| crystal | space group | functional | g(EF) [per eV per atom] |
|---|---|---|---|
| monoclinic V6C5 | C2/m | r²SCAN | 0.56 |
| SrAuGa3 | Cmcm | r²SCAN | 0.32 |
| CaLa2Ag6 | P6/mmm | r²SCAN | 0.76 |
| Mg2IrAl | P63/mmc | r²SCAN | 0.58 |
| Ir1 Rh2 Zn8 | Immm | r²SCAN | 0.24 |
| Li2AgAl2 | R-3m | r²SCAN | 0.17 |
| HfPt5 | Cmmm | r²SCAN | 0.64 |
| Cu3Au-type VIr3 | - | r²SCAN | 0.44 |
| Ge7 Ir3 Sc1 | R-3c | r²SCAN | 0.080 |
| Hf1 Zn2 Zr3 | P4/mmm | r²SCAN | 0.79 |
| In3 Sn3 Y10 | P-62m | r²SCAN | 0.42 |
| Cu1 Ni1 Pt1 Zn1 | F-43m | r²SCAN | 0.20 |
| Co1 Fe3 Pd4 | C2/m | r²SCAN | 0.43 |
| Al3 Si1 Sr2 | Pmm2 | r²SCAN | 0.31 |
| Mg2In8Al | P4/mmm | r²SCAN | 0.40 |
| Cu2 La2 Sc1 | P4/mbm | r²SCAN | 1.01 |
| Pd1 Pr1 Zn1 | P-62m | r²SCAN | 0.63 |
| Cu3 La1 Si2 | C2/m | r²SCAN | 0.31 |
| Mn1 Na3 Sb2 Se6 | C2/m | r²SCAN | 0.48 |
| Ti2Ni3Al | P4/mmm | r²SCAN | 0.90 |
| Ge1 La2 Ni2 Si1 | P4mm | r²SCAN | 0.71 |
| Ni2 Zn3 Zr2 | C2/m | r²SCAN | 0.58 |
| Ge1 Zn5 | Cmmm | r²SCAN | 0.28 |
| Ba3 Bi1 O9 Pb2 | P-1 | r²SCAN | 0.070 |
| In1 Nb1 Ni4 | Cmcm | r²SCAN | 0.28 |
| Ag14 Ga1 In1 | Amm2 | r²SCAN | 0.29 |
| V4Zn | I4/mmm | r²SCAN | 1.00 |
| Y6Ge2Se3S | C2/m | r²SCAN | 0.27 |
| Mo1 Ni2 Rh6 | C2/m | r²SCAN | 1.02 |
| La3 Ni2 Pt1 Sn3 | P-62m | r²SCAN | 0.26 |
| Au2Sb3 | R-3m | r²SCAN | 0.47 |
| B5 Ba2 Fe3 | C2 | r²SCAN | 0.41 |